C4H5NO4Te [P-1] by rVV10 -> unit cell volume 327.4 Å³, number of atoms in the cell 30
YZn3N3 [P63/mmc] by r²SCAN -> cell volume V (Z = 2) 172.4 Å³